Calculated properties

With DFT-r2SCAN, we obtain for CoNi3Al2 [P-3m1] a unit cell volume (6 atoms) of 67.80 Å³.
With DFT-HSE06, we obtain for CsCNSe [Pnma] a unit cell volume (16 atoms) of 472.3 Å³.
Calculations on Cd8Te7Se [F-43m] with r²SCAN+rVV10 yield a unit cell volume of 2163 Å³, a number of atoms in the cell of 64 and a volume per atom of 33.79 Å³.
Calculations on Ga4AlIn3As8 [R3m] with DFT (LDA) yield a unit cell volume (hexagonal axes) of 1152 Å³ and a number of formula units Z of 3.
With r²SCAN+rVV10, we obtain for YNiP2 [I-4m2] a unit cell volume (Z = 2) of 131.4 Å³ and a volume per atom of 16.43 Å³.
With DFT-HSE06, we obtain for NpMn2Ge2 [I4/mmm] (remark: not the ground state; doubtful) a unit cell volume of 196.1 Å³ and a number of formula units Z of 2.
Calculations on Ca2Rh5InP2 [P4/mbm] with DFT-r2SCAN yield a unit cell volume of 327.0 Å³ and a number of formula units Z of 2.
With DFT-r2SCAN, we obtain for HfMn4Ni15 [P4/mmm] a unit cell volume (Z = 1) of 229.6 Å³.
With DFT-r2SCAN, we obtain for Cu7Ge [Pmn21] a unit cell volume of 189.6 Å³ and a number of formula units Z of 2.
Calculations on AuF2 [Cmce] with r²SCAN+D3(BJ) yield a unit cell volume of 182.2 Å³ and a number of atoms in the cell of 12.
Calculations on CrB-type ScSi with WC yield a unit cell volume (Z = 4) of 141.9 Å³ and a volume per atom of 17.74 Å³.
With HISS, we obtain for CaNb2Ir2 [I4/mmm] a unit cell volume of 202.5 Å³ and a number of formula units Z of 2.